Calculated properties

HfGe$_2$TiO$_8$ in I$\bar{4}$, #82 by DFT-LDA → volume of the unit cell 229.9 Å³, number of formula units Z 2
nickel silver tin telluride (NiAg$_2$SnTe$_4$) in I$\bar{4}$2m, #121 by r²SCAN → volume of the conventional unit cell 484.1 Å³, number of atoms in the cell 16, volume per atom 30.26 Å³
Ga$_2$AlBAs$_4$ in Pm, #6 by PET-OMat-S (machine-learned potential) → cell volume V (Z = 1) 167.8 Å³, volume per atom 20.98 Å³
AlGeSe in R$\bar{3}$m, #166 by r2SCAN+rVV10 → cell volume (hexagonal axes) 435.2 Å³, number of atoms in the cell 18
K$_2$Si$_2$O$_5$ (potassium disilicate) in Cc, #9 by revTPSS → unit cell volume 1707 Å³, number of atoms in the cell 108
intermetallic MgAg$_2$ in C2/m, #12 by GGA-PBE → cell volume V 220.7 Å³, number of formula units Z 4
Na$_2$(OH)I in P$\bar{1}$, #2 by GGA-PBE → volume of the unit cell (Z = 4) 537.6 Å³
Mn$_3$Ge$_2$Te$_6$ in P$\bar{3}$1c, #163 by r²SCAN → conventional cell volume (22 atoms) 632.9 Å³
intermetallic Sr$_4$Pd in I4/mmm, #139 by r2SCAN+rVV10 → unit cell volume 452.4 Å³, number of formula units Z 2
RuNi2Ga in Fm-3m by PET-OMat-S (machine-learned potential) → unit cell volume 199.5 Å³, number of formula units Z 4
Hf2Se5 in P21/m by r²SCAN → conventional cell volume 358.3 Å³, number of atoms in the cell 14, volume per atom 25.59 Å³
CaLaPtGe2 in C2/m by r²SCAN → unit cell volume 474.2 Å³, number of atoms in the cell 20
AgAlSiSe$_4$ in I$\bar{4}$, #82 by r²SCAN → conventional cell volume 357.6 Å³, number of atoms in the cell 14, volume per atom 25.54 Å³
sodium silver gold selenide (Na$_2$AgAuSe$_2$) in P$\bar{6}$m2, #187 by GGA-PBEsol → unit cell volume (6 atoms) 134.1 Å³
Pd$_3$Sb$_2$S$_2$ in I2$_1$3, #199 by r²SCAN → volume of the conventional unit cell (Z = 4) 560.8 Å³
intermetallic IrAg$_{27}$Al$_4$ in Pm$\bar{3}$m, #221 by r²SCAN → conventional cell volume (Z = 1) 539.5 Å³, volume per atom 16.86 Å³
intermetallic MnFeCo$_4$Ni$_4$ in Pmm2, #25 by SevenNet-0 (machine-learned potential) → unit-cell volume 107.5 Å³, number of formula units Z 1
strontium lithium telluride (SrLi$_2$Te$_2$) in I4/mmm, #139 by PET-OMAD-S (machine-learned potential) → unit-cell volume 258.7 Å³, number of atoms in the cell 10
alpha-silicon nitride by GGA-PBE → volume of the conventional unit cell (Z = 4) 299.4 Å³
strontium iron oxide (SrFe$_2$O$_5$) in Pmc2$_1$, #26 by r2SCAN+U → volume of the unit cell (16 atoms) 229.1 Å³
intermetallic HfMn$_2$Zn$_3$ in P4/mmm, #123 by DFT-LDA (remark: not the ground state) → unit-cell volume 81.09 Å³, number of atoms in the cell 6
lead magnesium tin sulfide (Pb$_2$MgSn$_2$S$_5$) in R$\bar{3}$m, #166 by r2SCAN+SOC → cell volume V (hexagonal axes, 30 atoms) 720.2 Å³
scandium titanium nitride (Sc$_3$TiN$_4$) in Pm$\bar{3}$m, #221 by PET-OMat-S (machine-learned potential) → unit cell volume (Z = 1) 87.70 Å³
magnesium gallium hafnium oxide (MgGa$_2$HfO$_6$) in R3, #146 by SevenNet-0 (machine-learned potential) → cell volume V (hexagonal axes) 326.2 Å³, number of formula units Z 3, volume per atom 10.87 Å³
PdSe2 in Pa-3 by MACE-MPA-0 (machine-learned potential) → unit cell volume (Z = 4) 245.0 Å³
Ti$_4$C$_3$N in Pm$\bar{3}$m, #221 by r²SCAN → conventional cell volume 79.60 Å³, number of formula units Z 1
scandium ruthenium antimonide (ScRuSb) in I4/mmm, #139 by GGA-PBEsol → cell volume V (Z = 4) 232.2 Å³
Ba3In2MoO9 in P-3m1 by r²SCAN → conventional cell volume (15 atoms) 216.3 Å³, volume per atom 14.42 Å³
PdPtNiTe6 in P312 by GGA-PBEsol → volume of the unit cell (9 atoms) 210.4 Å³
HgCd$_2$Te$_2$Se in Cmc2$_1$, #36 by r2SCAN+rVV10 → conventional cell volume (Z = 4) 781.9 Å³, volume per atom 32.58 Å³
BaCu2 in P6/mmm by r2SCAN+SOC → conventional cell volume (Z = 1) 73.66 Å³
SnGe in P63mc by GFN1-xTB (tight binding) → cell volume 113.1 Å³, number of formula units Z 2, volume per atom 28.27 Å³